DFT results

When LaBiAl$_{2}$O$_{6}$ (lanthanum bismuth aluminum oxide) [I4mm] is calculated with PBEsol, the conventional cell volume (20 atoms) is 217.0 Å³ and the volume per atom is 10.85 Å³.
When cubic perovskite RbZnF3 [Pm-3m] is calculated with PBEsol, the conventional cell volume is 69.21 Å³, the number of formula units Z is 1 and the volume per atom is 13.84 Å³.
We ran rev-vdW-DF2 on Bi$_{4}$Sb$_{2}$SeTe$_{8}$ [Cm] and found that its conventional cell volume (30 atoms) is 1012 Å³.
We ran rigid-ion Morse (force field) on SnGeSi$_{2}$O$_{8}$ [C2] and found that its conventional cell volume is 469.2 Å³ and its number of atoms in the cell is 24.
When BaPtSnSi$_{2}$ (barium platinum tin silicide) [I4mm] is calculated with r2SCAN, the conventional cell volume is 222.7 Å³ and the number of formula units Z is 2.
We ran rev-vdW-DF2 on FeRh2Sn [I4/mmm] (remark: not the ground state) and found that its conventional cell volume (8 atoms) is 119.3 Å³.
We ran r²SCAN+rVV10 on KCrSe$_{2}$ (potassium chromium selenide) [R-3m] and found that its conventional cell volume (hexagonal axes) is 277.4 Å³ and its number of atoms in the cell is 12.
We ran PBEsol on LiGaTe$_{2}$ (lithium gallium telluride) [P-4m2] and found that its conventional cell volume (4 atoms) is 116.3 Å³ and its volume per atom is 29.08 Å³.
When MgRhF$_{6}$ (magnesium rhodium fluoride) [P-3] is calculated with r2SCAN, the conventional cell volume (24 atoms) is 287.4 Å³.
When LiCo$_{2}$Ge (lithium cobalt germanide) [I4/mmm] is calculated with OFR2, the conventional cell volume is 84.44 Å³ and the number of atoms in the cell is 8.
When SrThTi2O6 [Pmc21] is calculated with r²SCAN+U, the conventional cell volume (20 atoms) is 251.4 Å³.
When Hf$_{7}$N$_{8}$ (hafnium nitride) [P-1] is calculated with r2SCAN, the conventional cell volume (Z = 1) is 182.4 Å³ and the volume per atom is 12.16 Å³.
We ran r2SCAN on Li$_{4}$O(O$_{2}$) [C2/m] and found that its conventional cell volume is 116.9 Å³, its number of formula units Z is 2 and its volume per atom is 8.350 Å³.
When intermetallic Pt$_{3}$Cd [P4/mmm] is calculated with HSE06, the conventional cell volume is 63.96 Å³ and the number of formula units Z is 1.
When CsN$_{3}$ (cesium nitride) [R-3m] is calculated with r2SCAN, the conventional cell volume (hexagonal axes) is 333.7 Å³, the number of formula units Z is 3 and the volume per atom is 27.81 Å³.
When Hg2As2O3 [I213] is calculated with HSE06+D3, the conventional cell volume (28 atoms) is 599.2 Å³.
When Ag$_{3}$SnTe$_{3}$ (silver tin telluride) [R-3] is calculated with HSE06, the conventional cell volume (hexagonal axes) is 1452 Å³ and the number of atoms in the cell is 42.
We ran LDA on HfTa3Si4 [Pm] and found that its conventional cell volume is 242.9 Å³ and its number of formula units Z is 2.
We ran r2SCAN on Sr$_{2}$NiFeN$_{2}$ (strontium nickel iron nitride) [P4$_{2}$/mnm] and found that its conventional cell volume (Z = 2) is 206.3 Å³ and its volume per atom is 17.19 Å³.
We ran r2SCAN on Li$_{5}$BiO$_{4}$ (lithium bismuth oxide) [C2] and found that its conventional cell volume is 203.2 Å³ and its number of atoms in the cell is 20.
We ran PET-OMat-S (machine-learned potential) on hcp Gd and found that its conventional cell volume is 65.37 Å³, its number of atoms in the cell is 2 and its volume per atom is 32.69 Å³.
We ran PBE on Tm$_{2}$NiGe$_{6}$ (thulium nickel germanide) [Amm2] and found that its conventional cell volume is 342.2 Å³ and its number of atoms in the cell is 18.
When intermetallic Ba$_{9}$Sr$_{2}$Ca [P4/mmm] is calculated with r2SCAN, the conventional cell volume (12 atoms) is 761.3 Å³.
When LiCuGe (lithium copper germanide) [Cmcm] is calculated with PBEsol, the conventional cell volume is 334.8 Å³ and the number of atoms in the cell is 24.
When L10 PdAu is calculated with r2SCAN, the conventional cell volume (Z = 1) is 32.39 Å³.
We ran r2SCAN on AgInTe$_{2}$ (silver indium telluride) [P-4m2] and found that its conventional cell volume is 136.2 Å³ and its number of atoms in the cell is 4.
We ran PET-OMat-S (machine-learned potential) on CuV$_{2}$O$_{6}$ (copper vanadium oxide) [P-1] and found that its conventional cell volume (Z = 1) is 123.4 Å³ and its volume per atom is 13.71 Å³.
When intermetallic SnAu$_{2}$Ag$_{4}$In$_{5}$ [Cm] is calculated with r2SCAN, the conventional cell volume (Z = 2) is 514.1 Å³.
When HfSnSe$_{2}$S [Pmn2$_{1}$] is calculated with HSE06+D3, the conventional cell volume is 484.4 Å³, the number of formula units Z is 4 and the volume per atom is 24.22 Å³.
When intermetallic CrNi$_{4}$ [I4/m] is calculated with r2SCAN, the conventional cell volume is 104.9 Å³, the number of formula units Z is 2 and the volume per atom is 10.49 Å³.
We ran HSE06 on Sc6Al2O [Fm-3m] and found that its conventional cell volume is 689.9 Å³ and its number of atoms in the cell is 36.
We ran SevenNet-0 (machine-learned potential) on Li$_{2}$TiF$_{6}$ (lithium titanium fluoride) [P-31m] and found that its conventional cell volume is 96.10 Å³, its number of atoms in the cell is 9 and its volume per atom is 10.68 Å³.